GGA-PBEsol run on Si6C4SnGe [P1] finished: volume of the conventional unit cell = 162.2 Å³, number of formula units Z = 1
vdW-DF-cx run on O1-CoO2 [P-3m1] finished: volume of the conventional unit cell (3 atoms) = 27.73 Å³
MACE-MPA-0 (machine-learned potential) run on NaSbSe2 [R-3m] finished: volume of the conventional unit cell (hexagonal axes) = 319.9 Å³, number of formula units Z = 3
GGA-PBEsol run on CoAl2 [Fm-3m] finished: volume of the conventional unit cell (Z = 4) = 176.0 Å³
PET-MAD (a learned potential that was trained on r2SCAN), at its own relaxed structure and not DFT's run on NaBO2 [R-3c] finished: volume of the conventional unit cell (hexagonal axes) = 770.4 Å³, number of atoms in the cell = 72, volume per atom = 10.70 Å³
r²SCAN run on Pd6Ag3Ge [P21/m] finished: volume of the conventional unit cell (20 atoms) = 313.0 Å³, volume per atom = 15.65 Å³
HSE06 run on Y2PtTe [R3m] finished: volume of the conventional unit cell (hexagonal axes) = 327.6 Å³, number of atoms in the cell = 12
HSE06+D3 run on skippenite (Bi2TeSe2) [R-3m] finished: volume of the conventional unit cell (hexagonal axes) = 433.9 Å³, number of formula units Z = 3, volume per atom = 28.93 Å³
GGA-PBE run on MgCu2S2Se [P3m1] finished: volume of the conventional unit cell = 122.4 Å³, number of atoms in the cell = 6
GGA-PBEsol run on Sc8AsPBi6 [Immm] finished: volume of the conventional unit cell = 777.7 Å³, number of atoms in the cell = 32, volume per atom = 24.30 Å³
PET-MAD-S 1.6 (machine-learned potential) run on CaAgScN2 [R3m] finished: volume of the conventional unit cell (hexagonal axes, 15 atoms) = 223.6 Å³
r2SCAN+U+rVV10 run on VReCl6 [P-31m] finished: volume of the conventional unit cell (8 atoms) = 191.5 Å³, volume per atom = 23.94 Å³